First-principles data

| compound | space group | case | theory | atomic volume [Å^3/atom] |
|---|---|---|---|---|
| monoclinic Zn3Cd2O5 | Cm, #8 | -2.4% uniaxial strain along [100] | r²SCAN | 13.3 |